At the HSE06 level, Y2Se3 [C2/m] (-3% biaxial strain in the (001) plane) shows a longest distance from Y to its first shell of neighbours of 2.860 Å and a strain normal to the (001) plane of 2.182 %.